Calculated properties

formula	symmetry	method	result	experiment
Pd8SnSb2	C2/m	DFT (r2SCAN)	energy above hull 30 meV/atom; cohesive energy 4.18 eV/atom; states at Fermi level 0.37 per eV per atom; unenhanced Sommerfeld coefficient 9.7 mJ/(mol K²); density 10.91 g/cm³; formation energy with spin-orbit coupling -0.432 eV/atom	-
ZnMg16Sr2	No. 160	DFT (r2SCAN)	energy above hull 27 meV/atom; cohesive energy 1.75 eV/atom; states at Fermi level 0.45 per eV per atom; unenhanced Sommerfeld coefficient 19.9 mJ/(mol K²); density 2.18 g/cm³	-
In2PdLa8	No. 71	DFT (r2SCAN)	energy above hull 58 meV/atom; cohesive energy 4.05 eV/atom; states at Fermi level 1.09 per eV per atom; unenhanced Sommerfeld coefficient 28.4 mJ/(mol K²); density 6.82 g/cm³	-
Cr5S4	No. 87	DFT (r2SCAN)	energy above hull 65 meV/atom; cohesive energy 3.98 eV/atom; states at Fermi level 0.57 per eV per atom; unenhanced Sommerfeld coefficient 12.15 mJ/(mol K²); density 4.35 g/cm³	-
InSr8	No. 139	DFT (r2SCAN)	energy above hull 84 meV/atom; cohesive energy 1.93 eV/atom; states at Fermi level 0.78 per eV per atom; unenhanced Sommerfeld coefficient 16.56 mJ/(mol K²); density 3.10 g/cm³	-
Ge5As2Te8	No. 12	r2SCAN+rVV10	energy above hull 76 meV/atom; cohesive energy 3.07 eV/atom; states at Fermi level 0.26 per eV per atom; unenhanced Sommerfeld coefficient 9.2 mJ/(mol K²); density 6.34 g/cm³; formation energy with spin-orbit coupling 0.032 eV/atom	Ge5As2Te8 (trigonal, P-3m1): density 6.3 g/cm³ (X-ray density)
PdAu6Ga	I4/mmm	DFT (r2SCAN)	energy above hull 51 meV/atom; cohesive energy 3.55 eV/atom; states at Fermi level 0.28 per eV per atom; unenhanced Sommerfeld coefficient 5.28 mJ/(mol K²); density 16.66 g/cm³; formation energy with spin-orbit coupling -0.117 eV/atom	-
PtCoSc2	No. 123	DFT (r2SCAN)	energy above hull 9 meV/atom; cohesive energy 5.46 eV/atom; states at Fermi level 0.38 per eV per atom; unenhanced Sommerfeld coefficient 3.56 mJ/(mol K²); density 8.56 g/cm³; formation energy with spin-orbit coupling -0.835 eV/atom	-